Computed values

MgCd8 (#139)
functional: DFT-r2SCAN
volume: 21.5 Å³ per atom